DFT results

* Ti₃Pt₄ (space group I4/mmm, #139), +0.8% strain applied along the [100] axis: BEEF-vdW mean atomic volume 16.3 Å³ per atom
* DyRu₂Ge₂ (space group I4/mmm, #139): DFT-r2SCAN mean atomic volume 17.6 Å³ per atom